CaPdCl$_{5}$ (No. 15) by SevenNet-0 (machine-learned potential) → softest optical mode frequency at q = 0 (negative if unstable) -142.0 cm⁻¹